Computed values

Mg2SnSiAs4 (space group I-4), holes | HSE06 + spin-orbit coupling | maximum power factor divided by relaxation time at 300 K with a Seebeck coefficient magnitude of at least 100 μV/K 10 ×10¹⁰ W/(m K² s)